First-principles data

In1 Sn4 Te5 (Immm) / r2SCAN+rVV10 / energy above the ground-state hull: 17 meV per atom / atomisation energy per atom: 3.20 eV/atom / total density of states (TDOS) at EF: 0.25 per eV per atom / unrenormalised electronic heat capacity coefficient: 5.9 mJ/(mol K²) / density ρ: 6.52 g/cc / SOC-corrected formation energy: -0.286 eV/atom